Calculated properties

According to r2SCAN, Sc6Ru7Al16 (Fm-3m) has an energy above hull of 11 meV/atom, a cohesive energy of 5.05 eV/atom, a states at Fermi level of 0.58 per eV per atom, an unenhanced Sommerfeld coefficient of 39.7 mJ/(mol K²) and a density of 5.01 g/cm³.
At the PBEsol+DMFT level, MnCo4Ni2 (Cm) shows an electronic heat capacity coefficient γ of 81.97 mJ/(mol K²).
According to PBEsol+DMFT, Ti4CN2 (I4/mmm) (on the lattice of Hf4CN2) has an electronic heat capacity coefficient γ of 18.067 mJ/(mol K²).
According to r2SCAN, ZrMgY (Pmmn) has an energy above hull of 101 meV/atom, a cohesive energy of 3.81 eV/atom, a states at Fermi level of 0.77 per eV per atom, an unenhanced Sommerfeld coefficient of 5.46 mJ/(mol K²) and a density of 4.28 g/cm³.
At the r²SCAN, harmonic, at constant volume level, Ca4TlPb3 (Im-3m) shows a harmonic heat capacity at 298 K by r2SCAN of 195.2 J/(mol K).
According to PBEsol, GaAl3PAs3 (Pm) has a lowest optical phonon at the zone centre (negative if imaginary) of 76.55 cm⁻¹, a mean linear thermal expansion coefficient at 300 K of 4.410 10⁻⁶/K, a mean Grüneisen parameter at 300 K of 0.603, a heat capacity at constant pressure at 300 K of 176.72 J/(mol K) and an entropy at 298.15 K of 217.12 J/(mol K).
According to PBEsol+DMFT, Au3AgCo3 (I4mm) has an electronic heat capacity coefficient γ of 127.19 mJ/(mol K²).
According to r2SCAN, Ni5Ga (Cmmm) has an energy above hull of 17 meV/atom, a cohesive energy of 4.52 eV/atom, a states at Fermi level of 0.74 per eV per atom, an unenhanced Sommerfeld coefficient of 10.44 mJ/(mol K²) and a density of 9.24 g/cm³.
According to r2SCAN, Ti3Sc (Cmcm) has an energy above hull of 77 meV/atom, a cohesive energy of 4.44 eV/atom, a states at Fermi level of 0.74 per eV per atom, an unenhanced Sommerfeld coefficient of 6.96 mJ/(mol K²) and a density of 4.16 g/cm³.
At the r2SCAN level, dysprosium ruthenate (Dy2Ru2O7) (Fd-3m) shows an isochoric heat capacity (50 K) of 33 J/(mol K), an isochoric heat capacity (100 K) of 86 J/(mol K), an isochoric heat capacity (200 K) of 167 J/(mol K), an isochoric heat capacity (298 K) of 212 J/(mol K), an isochoric heat capacity (600 K) of 255 J/(mol K) and an isochoric heat capacity (1000 K) of 267 J/(mol K).
According to r²SCAN+rVV10, RhPm7Br12 (R-3) has an energy above hull of 22 meV/atom, a states at Fermi level of 0.31 per eV per atom, an unenhanced Sommerfeld coefficient of 14.4 mJ/(mol K²), a density of 5.32 g/cm³ and a net moment without 4f moments of 0.00 μB per formula unit.
According to r2SCAN, Ca4P6N12S (I-43m) has a vibrational entropy (50 K) of 18 J/(mol K), a vibrational entropy (100 K) of 76 J/(mol K), a vibrational entropy (200 K) of 207 J/(mol K), a vibrational entropy (298 K) of 331 J/(mol K), a vibrational entropy (600 K) of 628 J/(mol K) and a vibrational entropy (1000 K) of 890 J/(mol K).